r2SCAN+rVV10 shifted to the HSE06 gap gives PSe (C2/m) a refractive index for 589 nm light polarised at an angle of 41° to the a-axis of 2.77, a n at 589 nm along the indicatrix axis 46° from the crystallographic c axis of 3.45 and a refractive index along the b axis at 589 nm of 3.53.

r2SCAN shifted to the HSE06 gap predicts that LaPuCd₂Sb₂O₂ (P4mm, tetragonal) has a calculated energy difference ΔE (absorption onset minus band gap) of 0.20 eV, a direct absorption edge (α = 10 μm⁻¹) of 1.61 eV, a direct absorption coefficient at 589 nm of 6.2 per μm and an ideal solar cell efficiency for a 0.5 μm thick absorber with direct absorption only of 26.8 %.

r2SCAN+rVV10 gives amorphous aluminum silicon hafnium zirconium oxide (Si/(Al+Si+Hf+Zr) = 0.16, Hf/(Al+Si+Hf+Zr) = 0.1, Zr/(Al+Si+Hf+Zr) = 0.09) (remark: a learned potential made the glass) a Cahill-Watson-Pohl minimum thermal conductivity at T = 300 K of 1.3 W/m·K, a Cahill-Pohl minimum thermal conductivity at high temperature of 1.5 W/m·K, a speed of sound (longitudinal) of 6.78 km s⁻¹ and a shear wave speed of 3.67 km s⁻¹.

r2SCAN predicts that TaCrB₃ (Cmcm, orthorhombic) has a density of states at the Fermi level of 0.37 per eV per atom.

r2SCAN+rVV10 gives IrBi₂ (Pnnm, orthorhombic) an Ir 5d PDOS at E_F (states/eV/Ir atom) of 0.32, a Bi 6s PDOS at E_F (states/eV/Bi atom) of 0.019 and a Bi 6p PDOS at E_F (states/eV/Bi atom) of 0.33.

r2SCAN predicts that TaNbOs6C2 (P4/mmm) has a volumetric mass density of 17.88 g/cc, a formation energy ΔE_cp relative to the most competing phases of 458 meV atom⁻¹, a cohesive energy per atom of 7.59 eV per atom and a total density of states (TDOS) at E_F of 0.54 per eV per atom.

r2SCAN+U gives CeMoO4Br (Pc) a m_e* of 4.60 m0.

HSE06 predicts that a substitutional Ga impurity complexed with an O interstitial (Ga_Ge–Oᵢ) in Ge has a binding energy E_b (energy released on pairing) for (Ga_Ge–Oᵢ) (q = -1) from Ga_Ge (q = -1) + Oᵢ (q = 0) of -0.02 eV.

HSE06 predicts that BaCuO₂ (Cmcm, orthorhombic) has a calculated E_gap of 3.1 eV.

r2SCAN+rVV10 with HSE06 band edges gives C2/m Ga2O3(100) on I-42d AgAlSe2(101) a hole barrier from Ga₂O₃ into AgAlSe₂ of -2.67 eV and an electron barrier from AgAlSe₂ into Ga₂O₃ of -0.816 eV.

r2SCAN+rVV10 and r2SCAN gives C5H4MgN2O5 (P21) a main Raman peak position of 3284 cm⁻¹, an area % of the strongest Raman peak of 8, a differential Raman cross section per unit volume of the strongest line of 66 ×10⁻⁹ per cm per sr, a Raman scattering efficiency dS/dΩ summed over all modes of 850 ×10⁻⁹ per cm per sr and an average electronic permittivity ε_el of 2.71.

r2SCAN+U gives K3NpBr6 (P21/c) a shortest Np–Br distance of 2.90 Å and a shortest K–Br distance of 3.21 Å.

r2SCAN+rVV10 gives C18H10BrFNNiS10 (P1) a stiffness matrix element C11 of 15.5 GPa, a stiffness matrix element C12 of 7.5 GPa, a stiffness matrix element C13 of 9.5 GPa, a stiffness matrix element C22 of 19.4 GPa, a stiffness matrix element C23 of 15.8 GPa and a stiffness matrix element C33 of 21.6 GPa.

HSE06 with spin–orbit coupling predicts that the junction between Ga₀.₁₈₇₅Al₀.₈₁₂₅N and Ga₀.₉₃₇₅In₀.₀₆₂₅N, coherently strained to (0001)-oriented GaN (remark: this method failed a lab check: barrier for holes) has a hole barrier from Ga0.1875Al0.8125N into Ga0.9375In0.0625N of -0.508 eV.

CCSD(T) embedded in RPA+ predicts that C migration by the interstitial mechanism in Si2N2O (orthorhombic, charge 0) (remark: At the highest saddle the closed shell isn't the lowest electronic state; this method missed its lab check) has a 3D migration barrier of 3.66 eV.

rigid-ion Morse (force field) predicts that SrCaO2 (R-3m) (remark: without LO-TO splitting) has an ω_max(Γ) of 509 cm⁻¹.

AM05 gives La₂CuGe (Fm3̄m, cubic) an atomic volume of 24 Å³/atom.

r2SCAN with HSE06 band edges predicts that Cl on O's site in InNbO4 (P2/c) (site 4g at 0.24 0.12 0.6) has a ZPL energy for hole capture by the 0 charge state of 3.91 eV, an E_rel (h⁺ capture at q = 0) of 0.84 eV, a mean phonon energy ħω for hole capture at q = 0 of 73 meV, a lower limit on the Huang–Rhys factor for hole capture by a center of charge 0 of 11.6, a classical activation energy for non-radiative capture of a hole by the defect with charge 0 of 2.81 eV and a luminescence band maximum for radiative capture of a hole by the defect with charge 0 of 3.07 eV.

BEEF-vdW gives Ni₁₂Zn₃Ge (Im3̄m, cubic) (remark: doubtful: it includes the strain energy of another functional's geometry) an E_f of -0.1 eV per atom.

derived from VASP (r2SCAN) and from the RPA on formation and cohesion (on r2SCAN's orbitals) gives Cu2MgO3 (Pmmn) a RPA–DFT formation energy discrepancy of 0.04 eV per atom.

r2SCAN gives Na3Ca3InP4 (P63mc) an EFG tensor eigenvalue V_zz for Na of 1.31 ×10²¹ V/m², a Na-site field-gradient asymmetry parameter of 0.93, a magnitude of the Na quadrupole coupling constant of 3.28 MHz, a highest pure quadrupole resonance frequency of sodium of 1.86 MHz, an EFG tensor eigenvalue V_zz for Ca of 0.76 ×10²¹ V/m² and a Ca-site field-gradient asymmetry parameter of 0.60.

PBEsol gives HfCo2Ag (P4/mmm) a lowest q = 0 optical phonon frequency ν_opt (minus sign if imaginary) of 122.3 cm⁻¹.

PBEsol predicts that InS (Pnnm, orthorhombic) ((001) in-plane biaxial strain of +0.8%) (remark: doubtful: it relaxed to a cell whose proportions differ from the given one's by over 8%) has an elastic strain energy of 0.686 meV atom⁻¹ and an avg. in-plane stress (+ = tension) of 0.721 GPa.

WC predicts that CsLiWO₄ (I4̄, tetragonal) has an atomic volume of 22 Å³/atom.